Simulation summary

Calculations on B2 C1 Ni2 Y1 in I4/mmm, No. 139 with PBE yield a total magnetic moment of 0.00 μB per formula unit.